Simulation summary

Compound  Space group  Method  Calculated E$_g$ (direct) [eV]  Volumetric mass density [g/cm3]  Energy above the convex hull of competing phases [meV per atom]
Cs$_2$TeO$_3$  P6$_3$cm, no. 185  r²SCANh  4.37  4.94  66